First-principles data

According to WC, HgZnSeTe [P3m1] has a unit cell volume of 115.9 Å³, a number of atoms in the cell of 4 and a volume per atom of 28.98 Å³.
According to r2SCAN, orthorhombic Ti2VGa [#40] has a conventional cell volume of 248.6 Å³ and a number of atoms in the cell of 16.
At the SCAN+rVV10 level, hexagonal TiPdSn [#194] shows a unit cell volume of 103.0 Å³ and a number of formula units Z of 2.
According to r2SCAN, rhombohedral BaAl2Sb2O7 [#155] has a unit cell volume (hexagonal axes, Z = 3) of 620.3 Å³.
According to r2SCAN, hexagonal CaPdO3 [#182] has a cell volume V of 135.3 Å³, a number of atoms in the cell of 10 and a volume per atom of 13.53 Å³.
At the PBEsol level, triclinic MgAgInTe3 [#1] shows a volume of the conventional unit cell of 199.1 Å³ and a number of formula units Z of 1.
At the r2SCAN level, cubic Y3ZrO [#221] shows a conventional cell volume of 116.6 Å³, a number of formula units Z of 1 and a volume per atom of 23.33 Å³.
According to r2SCAN, CsCuTlBi [R3m] has a unit cell volume (hexagonal axes, Z = 3) of 421.2 Å³ and a volume per atom of 35.10 Å³.
At the PET-OMat-S (machine-learned potential) level, cubic PdTe (palladium monotelluride) [#225] shows a volume of the unit cell of 174.9 Å³ and a number of atoms in the cell of 8.
At the r²SCAN+SOC level, orthorhombic TaW3Nb2 [#35] shows a cell volume V of 202.4 Å³ and a number of formula units Z of 2.
According to r2SCAN, cubic LiMn2Al [#225] has a unit-cell volume of 233.6 Å³ and a number of formula units Z of 4.
According to r2SCAN, triclinic GaRuNbO6 [#2] has a conventional cell volume of 762.5 Å³ and a number of formula units Z of 8.
According to PET-MAD-S 1.6 (machine-learned potential), tetragonal ordered Mg0.25Zn0.75Te [#121] has a unit cell volume of 475.9 Å³ and a number of atoms in the cell of 16.
According to r²SCAN+rVV10, monoclinic NiAuSn2Bi4 [#12] has a cell volume (Z = 20) of 4422 Å³ and a volume per atom of 27.64 Å³.
At the r2SCAN level, rhombohedral KClF6 [#148] shows a volume of the conventional unit cell (hexagonal axes, 24 atoms) of 337.2 Å³.
At the HSE06 level, tetragonal HfZnGa2 [#123] shows a unit-cell volume (Z = 1) of 65.77 Å³.
According to MACE-MPA-0 (machine-learned potential), orthorhombic PdPt3S4 [#69] has a conventional cell volume (Z = 4) of 613.1 Å³ and a volume per atom of 19.16 Å³.
According to r2SCAN, rhombohedral Hf2NbMo3 [#166] has a volume of the conventional unit cell (hexagonal axes) of 330.5 Å³, a number of atoms in the cell of 18 and a volume per atom of 18.36 Å³.
At the PET-MAD-S 1.6 (machine-learned potential) level, orthorhombic Mo3Al [#71] shows a unit cell volume (8 atoms) of 123.7 Å³ and a volume per atom of 15.47 Å³.
According to PBEsol, orthorhombic CaCdOS [#25] has a volume of the conventional unit cell of 143.0 Å³ and a number of formula units Z of 2.
At the PBE+D3(BJ) level, HfSSe [P3m1] shows a volume of the conventional unit cell of 68.58 Å³ and a number of atoms in the cell of 3.
According to PET-OMat-S (machine-learned potential), Hf5Ru4Co [P4/mmm] has a unit cell volume of 168.0 Å³, a number of formula units Z of 1 and a volume per atom of 16.80 Å³.
At the PET-OMat-S (machine-learned potential) level, MnCoNi6 [Pmm2] shows a cell volume V of 88.39 Å³, a number of atoms in the cell of 8 and a volume per atom of 11.05 Å³.
According to PET-OMAD-S+D3(BJ) (machine-learned potential), monoclinic MgCdZn2Se4 [#6] has a cell volume V of 191.1 Å³, a number of formula units Z of 1 and a volume per atom of 23.89 Å³.
At the LDA level, cubic Nb6GaGe [#200] shows a cell volume V of 130.2 Å³, a number of atoms in the cell of 8 and a volume per atom of 16.28 Å³.
At the PBEsol level, zinc-blende cadmium telluride shows a volume of the unit cell (8 atoms) of 274.7 Å³.
At the r²SCAN+U level, 2H-strontium nickelate shows a unit cell volume of 118.6 Å³ and a number of atoms in the cell of 10.
According to PBEsol, tetragonal Pb2ZrNbO6 [#123] has a volume of the unit cell (Z = 1) of 137.0 Å³.
According to r²SCAN+rVV10, Sn3Se2Br2 [C2/m] has a unit-cell volume (Z = 2) of 434.1 Å³ and a volume per atom of 31.01 Å³.
At the PET-OMat-S (machine-learned potential) level, LuTe [P-6m2] shows a volume of the unit cell of 55.67 Å³, a number of atoms in the cell of 2 and a volume per atom of 27.84 Å³.
According to r2SCAN, Ir2Cu3Al3 [C2/m] has a unit cell volume of 209.5 Å³ and a number of formula units Z of 2.
According to PBEsol, ZnIn2GeO6 [P-6m2] has a volume of the unit cell of 119.5 Å³, a number of formula units Z of 1 and a volume per atom of 11.95 Å³.